Simulation summary

r2SCAN+rVV10 with HSE06 band edges predicts that substitutional germanium on the sulfur site (GeS) in 2H-WS2 in P63/mmc has a trap level E_t − E_v (−1/0) of 0.04 eV, a trap depth E_c − E_t (−1/0) of 1.54 eV, a trap level E_t − E_v (−2/−1) of 1.03 eV and a trap depth E_c − E_t (−2/−1) of 0.55 eV.